Cs₂MgCdF₆ (cesium magnesium cadmium fluoride) (Fm3̄m) | r2SCAN | theoretical bandgap energy: 5.90 eV